Simulation summary

r²SCAN predicts that InAl3O6 (Cm) has a conventional cell volume (20 atoms) of 210.8 Å³ and a volume per atom of 10.54 Å³.
r²SCAN gives SrCaBe₄Si₄ (P4/mmm) a cell volume V of 157.0 Å³, a number of formula units Z of 1 and a volume per atom of 15.70 Å³.
r²SCAN predicts that MoF5 (C2/m) has a cell volume V of 699.4 Å³ and a number of atoms in the cell of 48.
GGA-PBE predicts that V₄Co₃Ni₅Sn₄ (P4̄3m) has a unit cell volume of 218.5 Å³, a number of atoms in the cell of 16 and a volume per atom of 13.66 Å³.
GGA-PBE predicts that Sr₃ZrHf₂O₉ (P4/mmm) has a unit cell volume of 216.0 Å³ and a number of atoms in the cell of 15.
HSE06+D3 gives Y₂SeSCl₂ (Pmm2) a cell volume of 169.2 Å³ and a number of atoms in the cell of 6.
r²SCAN predicts that stillwellite-type BaBPO₅ has a unit cell volume of 308.6 Å³, a number of atoms in the cell of 24 and a volume per atom of 12.86 Å³.
GGA-PBEsol gives InGaNAs (P3m1) a unit-cell volume of 75.19 Å³ and a number of formula units Z of 1.
r²SCAN+rVV10 predicts that YAgPo₂ (P4̄2₁m) has a unit cell volume (8 atoms) of 250.0 Å³ and a volume per atom of 31.25 Å³.
PET-OMat-S (machine-learned potential) predicts that KO (P6̄2m) has a cell volume V (12 atoms) of 226.5 Å³.
PBE+U predicts that InFeF4 (C2/c) has a unit cell volume (Z = 4) of 379.2 Å³.
r²SCAN gives Co₂GeO₄ (Fd3̄m) a volume of the conventional unit cell of 575.1 Å³, a number of atoms in the cell of 56 and a volume per atom of 10.27 Å³.
r²SCAN predicts that TiCrIr₂B₂ (P6̄2m) has a unit-cell volume (Z = 3) of 203.2 Å³.
r²SCAN gives rock salt LaS (Fm3̄m) a unit cell volume of 204.1 Å³, a number of atoms in the cell of 8 and a volume per atom of 25.52 Å³.
r²SCAN gives A15 Ta₃Sn a conventional cell volume of 148.2 Å³ and a number of formula units Z of 2.
GGA-PBEsol gives gamma-TiCu a conventional cell volume of 55.31 Å³, a number of atoms in the cell of 4 and a volume per atom of 13.83 Å³.
GGA-PBEsol gives Hf₅ScRu₄Ni₂ (I4/mmm) a unit cell volume of 386.7 Å³ and a number of formula units Z of 2.
r²SCAN predicts that MoCr₄Ir (F4̄3m) has a unit cell volume (Z = 4) of 300.2 Å³.
GGA-PBEsol predicts that Sr2AgCuBi2 (Amm2) has a unit cell volume (12 atoms) of 337.0 Å³ and a volume per atom of 28.09 Å³.
r²SCAN predicts that AgCrS₂ (P6₃mc) has a cell volume (8 atoms) of 147.0 Å³.
r²SCAN predicts that NaCa₂LaS₄ (P2/m) has a volume of the conventional unit cell of 192.9 Å³ and a number of formula units Z of 1.
r²SCAN-L predicts that TiNiCuZn (F4̄3m) has a volume of the unit cell of 206.4 Å³, a number of formula units Z of 4 and a volume per atom of 12.90 Å³.
r²SCAN gives Y₃Si₅ (P6̄2m) a cell volume V (8 atoms) of 158.8 Å³.
GGA-PBEsol gives IrCo₇ (Fm3̄m) a unit cell volume of 352.2 Å³ and a number of formula units Z of 4.
r²SCAN+D4 gives H4B2O4 (P21/c) a cell volume of 344.0 Å³ and a number of formula units Z of 4.
GGA-PBEsol gives TiNb₂Mo₃N₆ (P3m1) a unit-cell volume of 120.1 Å³ and a number of atoms in the cell of 12.
vdW-DF2 gives ordered LiZnAs₀.₇₅P₀.₂₅ (Cm) a conventional cell volume of 446.6 Å³ and a number of atoms in the cell of 24.
r²SCAN+rVV10 gives Pd₃Rh (Pm3̄m) a volume of the conventional unit cell of 58.02 Å³ and a number of formula units Z of 1.
r²SCAN gives Tl4PbCdO8 (R3m) a volume of the conventional unit cell (hexagonal axes, 42 atoms) of 672.8 Å³.
GGA-PBEsol gives Au₂S (Pn3̄m) a volume of the conventional unit cell of 143.4 Å³ and a number of formula units Z of 2.
r²SCAN gives CoAsTe (Pbca) a volume of the unit cell (24 atoms) of 436.6 Å³.
MEAM (force field) gives L12 Fe₃Pt (Pm3̄m) a unit cell volume of 50.44 Å³ and a number of formula units Z of 1.